Computed values

r2SCAN+U run on NiVF6 (P-1) finished: conventional cell volume = 96.00 Å³, number of atoms in the cell = 8
EAM (force field) run on FeCoPtNi9 (P3m1) finished: conventional cell volume = 132.7 Å³, number of atoms in the cell = 12
PBE+rVV10L run on Ta-Nb compound Ta2Nb3 (R-3m, no. 166) finished: conventional cell volume (hexagonal axes) = 269.9 Å³, number of formula units Z = 3
PBEsol run on PtAg (R-3m) finished: conventional cell volume (hexagonal axes) = 187.5 Å³, number of formula units Z = 6, volume per atom = 15.62 Å³
r2SCAN+U run on lithium chromium vanadium fluoride LiCrVF6 (P-31c, no. 163) finished: conventional cell volume (18 atoms) = 195.3 Å³
r2SCAN+rVV10 run on Th3U2Pd2Pt13 (P4/mmm) finished: conventional cell volume = 362.8 Å³, number of formula units Z = 1
vdW-DF3-opt2 run on niobium ditelluride (C2/m, no. 12) finished: conventional cell volume = 314.2 Å³, number of atoms in the cell = 12, volume per atom = 26.18 Å³
r2SCAN run on samarium manganese boride SmMnB2 (Pnma, no. 62) finished: conventional cell volume = 205.9 Å³, number of atoms in the cell = 16
HISS run on IrCdRbBr5Cl (P1, no. 1) finished: conventional cell volume (9 atoms) = 304.7 Å³
r2SCAN run on ScNb2Ga4 (I4/mmm) finished: conventional cell volume = 241.8 Å³, number of atoms in the cell = 14
r2SCAN run on ZnAgLiSiO4 (I-4, no. 82) finished: conventional cell volume (Z = 2) = 183.0 Å³, volume per atom = 11.44 Å³
PBE run on SnGe2O6 (C222) finished: conventional cell volume = 338.0 Å³, number of formula units Z = 2, volume per atom = 18.78 Å³